DFT results

| Crystal | Symmetry | Functional | Result |
|---|---|---|---|
| MoTi2 | I4/mmm, #139 | r2SCAN | interband ε2 (0.5 eV) 74; interband ε2 (0.75 eV) 57; interband ε2 (1 eV) 38; interband ε2 (1.25 eV) 27; interband ε2 (1.5 eV) 28; interband ε2 (2 eV) 26 |
| Ni3IrB2 | C2/m | r2SCAN | interband ε2 (3 eV) 13; interband ε2 (5 eV) 11 |
| AuMg3Sr | P21/m, #11 | r2SCAN | interband ε2 (0.5 eV) 108; interband ε2 (0.75 eV) 58; interband ε2 (1 eV) 36; interband ε2 (1.25 eV) 23; interband ε2 (1.5 eV) 18; interband ε2 (2 eV) 12 |
| Mo3Nb4V2 | P-3m1, #164 | r2SCAN | interband ε2 (3 eV) 21; interband ε2 (5 eV) 18 |
| CuLa4N | Pmmn, #59 | r2SCAN | interband ε2 (3 eV) 7.1; interband ε2 (5 eV) 4.9 |
| CuPrSi | P63/mmc, #194 | r2SCAN | interband ε2 (0.5 eV) 32; interband ε2 (0.75 eV) 29; interband ε2 (1 eV) 43; interband ε2 (1.25 eV) 30; interband ε2 (1.5 eV) 18; interband ε2 (2 eV) 8.8 |
| Cu4Ga3 | R-3, #148 | r2SCAN | interband ε2 (0.5 eV) 93; interband ε2 (0.75 eV) 52; interband ε2 (1 eV) 47; interband ε2 (1.25 eV) 47; interband ε2 (1.5 eV) 38; interband ε2 (2 eV) 26 |
| HoAgPb | P63mc | r2SCAN | interband ε2 (3 eV) 16; interband ε2 (5 eV) 6.8 |
| Au8Ir | I4/mmm, #139 | r2SCAN | interband ε2 (0.5 eV) 38; interband ε2 (0.75 eV) 30; interband ε2 (1 eV) 44; interband ε2 (1.25 eV) 37; interband ε2 (1.5 eV) 38; interband ε2 (2 eV) 15 |
| InLi2Sn | Pmmn, #59 | r2SCAN | interband ε2 (3 eV) 11; interband ε2 (5 eV) 3.9 |
| PdRhZr2 | Pmc21, #26 | r2SCAN | interband ε2 (3 eV) 16; interband ε2 (5 eV) 11 |
| Ir2La2TiZr | Ibam, #72 | r2SCAN | interband ε2 (0.5 eV) 74; interband ε2 (0.75 eV) 31; interband ε2 (1 eV) 21; interband ε2 (1.25 eV) 23; interband ε2 (1.5 eV) 23; interband ε2 (2 eV) 15 |
| Y2MnAuC | P4/mmm | r2SCAN | interband ε2 (0.5 eV) 45; interband ε2 (0.75 eV) 27; interband ε2 (1 eV) 22; interband ε2 (1.25 eV) 17; interband ε2 (1.5 eV) 15; interband ε2 (2 eV) 13 |
| CoLa2Mg2 | P4/mmm, #123 | r2SCAN | interband ε2 (3 eV) 11; interband ε2 (5 eV) 4.9 |
| Zr4TiRu5 | P4/mmm | r2SCAN | interband ε2 (0.5 eV) 23; interband ε2 (0.75 eV) 36; interband ε2 (1 eV) 26; interband ε2 (1.25 eV) 24; interband ε2 (1.5 eV) 24; interband ε2 (2 eV) 25 |
| MoPTi | P-62m, #189 | r2SCAN | interband ε2 (3 eV) 24; interband ε2 (5 eV) 7.5 |
| Ir4Ni | I4/m, #87 | r2SCAN | interband ε2 (3 eV) 19; interband ε2 (5 eV) 6.4 |
| BaCu2Ge2Sr | P-3m1, #164 | r2SCAN | interband ε2 (3 eV) 3.0; interband ε2 (5 eV) 5.8 |
| InPd5Y2Zn2 | P4/mbm, #127 | r2SCAN | interband ε2 (0.5 eV) 73; interband ε2 (0.75 eV) 40; interband ε2 (1 eV) 34; interband ε2 (1.25 eV) 32; interband ε2 (1.5 eV) 25; interband ε2 (2 eV) 15 |
| YGa6Al5 | Cmmm | r2SCAN | interband ε2 (3 eV) 12; interband ε2 (5 eV) 2.8 |
| InPd2Sr5 | I4/mcm, #140 | r2SCAN | interband ε2 (0.5 eV) 52; interband ε2 (0.75 eV) 33; interband ε2 (1 eV) 27; interband ε2 (1.25 eV) 24; interband ε2 (1.5 eV) 20; interband ε2 (2 eV) 13 |
| InIrRuY2 | Imm2, #44 | r2SCAN | interband ε2 (3 eV) 15; interband ε2 (5 eV) 7.0 |
| Pt9SbZr2 | P4/mmm, #123 | r2SCAN | interband ε2 (3 eV) 28; interband ε2 (5 eV) 10 |
| Hf3Rh2Ga3 | P-62m | r2SCAN | interband ε2 (0.5 eV) 63; interband ε2 (0.75 eV) 41; interband ε2 (1 eV) 39; interband ε2 (1.25 eV) 42; interband ε2 (1.5 eV) 31; interband ε2 (2 eV) 25 |
| CuLa2NiZn4 | Amm2, #38 | r2SCAN | interband ε2 (3 eV) 13; interband ε2 (5 eV) 6.2 |
| LuCuIn | P-62m | r2SCAN | interband ε2 (0.5 eV) 22; interband ε2 (0.75 eV) 38; interband ε2 (1 eV) 42; interband ε2 (1.25 eV) 33; interband ε2 (1.5 eV) 29; interband ε2 (2 eV) 16 |
| Mg8Sc2Y | C2/m, #12 | r2SCAN | interband ε2 (3 eV) 8.3; interband ε2 (5 eV) 3.6 |
| Au2BaBi4 | P42/mnm, #136 | r2SCAN+rVV10 | interband ε2 (3 eV) 17; interband ε2 (5 eV) 6.8 |
| CaOs2P2 | I4/mmm | r2SCAN | interband ε2 (3 eV) 12; interband ε2 (5 eV) 6.9 |
| LaPd2Au3 | Imm2 | r2SCAN | interband ε2 (0.5 eV) 22; interband ε2 (0.75 eV) 25; interband ε2 (1 eV) 26; interband ε2 (1.25 eV) 33; interband ε2 (1.5 eV) 35; interband ε2 (2 eV) 26 |
| InNbTe2 | P-6m2 | r2SCAN+rVV10 | interband ε2 (3 eV) 10; interband ε2 (5 eV) 11 |
| ZrMnCu4 | F-43m | r2SCAN | interband ε2 (3 eV) 13; interband ε2 (5 eV) 8.4 |